Computed values

[HSE06] TiV2O4 (Fd-3m): maximum magnitude of the atomic-sphere moment μ(V) = 2.15 μ_B
[r2SCAN] Sc3Hf2Sb3 (P63/mcm): N(EF) with SOC = 0.50 per eV per atom
[r2SCAN] Ca4CuAuN2 (Amm2): modulus of rigidity = 34.8 GPa, tensile modulus = 87.4 GPa, Poisson's ratio (μ) = 0.26, mass density = 4.81 g/cm³, bulk modulus B = 59.5 GPa, universal elastic anisotropy index = 0.16
[r2SCAN+rVV10, without spin-orbit coupling, over all directions] RbCdGeAs2 (P-1): electron band mass = 0.46 m₀
[r2SCAN] Co2IrZn (P4/mmm): mass density = 12.32 g/cm³, mean NN distance = 2.574 angstrom, a-axis lattice constant = 3.640 angstrom, lattice parameter c = 3.817 angstrom, Co-site bond length averaged over the 12 nearest neighbours = 2.616 angstrom
[r2SCAN] YNiSi (Pnma), at 600 K (remark: metallic, and in good metals electrons carry most of the heat; by r2SCAN, their part is 17 W/(m K) at 300 K; the lattice part leaves out scattering by electrons, so may be too high): lattice thermal conductivity (κl) along [100] = 1.7 W m-1 K-1, κL along b = 2.6 W m-1 K-1, lattice thermal conductivity along the c axis = 2.0 W m-1 K-1
[r2SCAN+rVV10] melt-quenched amorphous Zr-Al-Hf-La-O-N (cation ratio Zr:Al:Hf:La = 64:17:14:5, N/(N+O) = 0.38) (remark: a learned potential made the glass): isochoric specific heat capacity from harmonic phonons at 100 K = 0.157 kJ/(kg K), isochoric specific heat capacity from harmonic phonons at 150 K = 0.244 kJ/(kg K), isochoric specific heat capacity from harmonic phonons at 200 K = 0.313 kJ/(kg K), isochoric specific heat capacity from harmonic phonons at 250 K = 0.366 kJ/(kg K), isochoric specific heat capacity from harmonic phonons at room temperature = 0.404 kJ/(kg K), isochoric specific heat capacity from harmonic phonons at 400 K = 0.453 kJ/(kg K)
[r2SCAN+SOC] BaSn2F6 (C2/c), holes: thermoelectric power at 600 K and a carrier density of 1e+18 cm⁻³ = 756 uV/K, thermoelectric power at 600 K and a carrier density of 1e+19 cm⁻³ = 558 uV/K, thermoelectric power at 600 K and a carrier density of 1e+20 cm⁻³ = 359 uV/K, thermoelectric power at 600 K and a carrier density of 1e+21 cm⁻³ = 164 uV/K
[r2SCAN] Co3Ni2Pd (C2/m): on-site magnetic moment m_Pd = 0.28 μ_B
[HSE06+D3(BJ)] SnTi2Te3Se3 (P3m1), on the lattice of SnPd2Te3Se3: average DOS within approximately ±0.2 eV of the Fermi level = 0.167 states/eV per atom
[r2SCAN] SrZr3CS5 (P2/m): E_form = -1.7 eV/atom
[r2SCAN] Ag2AuSiS4 (I-42m): magnitude of CQ(S) = 13.5 MHz, maximum sulfur nuclear quadrupole resonance (NQR) frequency = 7.59 MHz
[r2SCAN+rVV10 with HSE06 band edges] ordered Cd0.5Zn0.5Se (Cm), hydrogen at an interstitial site, in the growth that favours it most: E_form at the VBM (q = +1) = 0.81 eV, E_form at the VBM (q = -1) = 3.62 eV
[r2SCAN] Fe2Ni5Al (P4/mmm): bulk modulus K = 196 GPa
[r2SCAN+rVV10] K2BaNpS4 (P2/m): E_form = -1.9 eV/atom
[r2SCAN] Al3O3N (R-3m): dNN(Al–N) = 1.81 angstrom, dNN(Al–O) = 1.84 angstrom
[r2SCAN] PbMgCd2F8 (P2/m): E_above_hull = 69 meV/atom, E_coh per atom = 3.92 eV/atom, mass density = 5.64 g/cm³, ΔHf (incl. SOC) = -2.745 eV/atom
[r2SCAN] Ti3NbMn4 (Pmmm): on-site magnetic moment m_Nb = -0.43 μ_B
[PBEsol] MoAl (Cmcm): lowest zone-centre optic mode frequency (negative when imaginary) = 46.07 1/cm
[r2SCAN] Gd3Si5/Si (100) Schottky contact, with Zr segregation: interfacial energy per unit area (γ_int) = 0.66 J m-2
[r2SCAN+rVV10] trigonal Sc2C (0001)/hexagonal Ho (10-10) interface: shortest film–substrate distance = 3.11 angstrom, contact potential difference = 0.581 eV
[WC] ordered BaIn2.5Al0.5Ga (P-4m2): calculated band gap = 0.0 eV
[r2SCAN] La4PtGa (P21/m): E_form = -0.6 eV/atom
[r2SCAN+rVV10] ScZrF7 (P21): E_form = -4.2 eV/atom
[r2SCAN+SOC] Y3AlC3 (Pmma) (remark: The undoped crystal's own electrons and holes change the coefficient by 10 μV/K or more up to 10²¹ per cm³ at 300 K, up to 10²¹ at 600 K and up to 10²¹ at 900 K, and the second set's often at heavier doping and lower temperature too. Those values, of which some even have their sign reversed, hang on the overlap, and on giving electrons and holes the same relaxation time. r2SCAN can close a real gap. HSE06 gives these bands no gap): undoped Seebeck coefficient α at room temperature (scattering rate ∝ DOS) = -3 uV/K, undoped Seebeck coefficient α at 600 K (scattering rate ∝ DOS) = -5 uV/K, undoped Seebeck coefficient α at 900 K (scattering rate ∝ DOS) = -6 uV/K
[r2SCAN] ZB InP, cadmium atom occupying an indium lattice site adjacent to a cadmium atom occupying an indium lattice site: pairing energy (energy cost of separating the pair) for Cd_In⁻ + Cd_In⁻ ⇌ (Cd_In-Cd_In)²⁻ = -0.29 eV
[r2SCAN] FeB (Cmcm): maximum distance from Fe to its first-shell neighbors = 2.186 angstrom
[rVV10] HgAt2 (P42/nmc), Li substituting for Hg, 1 in 8: energy of substitution = -1.2 eV
[r2SCAN+SOC] 4H-SnSe2: valence-band spin splitting = 1 meV, CB spin splitting = 0.00 meV, k-linear conduction-band spin-splitting coefficient = 0.16 eV Å
[r2SCAN] ZrGa (P4/mmm): E_form = -0.6 eV/atom
[rev-vdW-DF2] BaAg2ZnSi (Imm2) (remark: doubtful: it includes the strain energy of another functional's geometry): E_form = -0.2 eV/atom
[r2SCAN] Zn3BeS4 (I-42m), at 300 K: frequency below which phonons contribute 50% of κL in 100 nm grains = 74 1/cm, frequency below which phonons contribute 90% of κL in 100 nm grains = 129 1/cm